La2Pd4CuSn3 in P-4m2; r²SCAN; states at the Fermi level per eV per atom of its element (La 5d): 0.84; states at the Fermi level per eV per atom of its element (La 4f): 0.096; states at the Fermi level per eV per atom of its element (Pd 4d): 0.27; states at the Fermi level per eV per atom of its element (Cu 3d): 0.14; states at the Fermi level per eV per atom of its element (Sn 5s): 0.047; states at the Fermi level per eV per atom of its element (Sn 5p): 0.63
IrSi3P3 in P21; r²SCAN; elastic constant (C46): -2.9 GPa
CuAu-ordered InGaP2, hole carriers; HSE06 with spin–orbit coupling; Seebeck coefficient at 300 K (doping 1e+18 per cm³): 452 μV/K; Seebeck coefficient at 300 K (doping 1e+19 per cm³): 267 μV/K; Seebeck coefficient at 300 K (doping 1e+20 per cm³): 123 μV/K; Seebeck coefficient at 300 K (doping 1e+21 per cm³): 44 μV/K
Sr2MnO2F2 in I4/mmm; r²SCAN (remark: not the ground state; doubtful: the run may have ended in a false, metastable or unconverged electronic or spin state); lowest optical phonon at the zone centre (negative if imaginary): 122.6 cm⁻¹
RhAu5 in Amm2; r²SCAN; mean Bader charge (Rh): 0.15 e; mean Bader charge (Au): -0.03 e
Pd2Si(0001) [P-62m] on top of ZnO(0001)A [P63mc]; r²SCAN+rVV10 (remark: this method failed a lab check: work of separation); work of separation: 2.20 J/m²
Ba2Ni3O8 in C2/m; HSE; calculated least direct gap: 2.48 eV; calculated band gap with spin-orbit coupling: 2.23 eV
SrLaMnTaO6 in Pc; r²SCAN+U; highest phonon frequency: 759 cm-1; highest longitudinal phonon frequency at gamma: 759 cm-1; mean phonon frequency: 300 cm-1; Debye temperature of the mean phonon frequency: 576 K; widest phonon gap: 74 cm-1; zero point energy: 55.9 meV/atom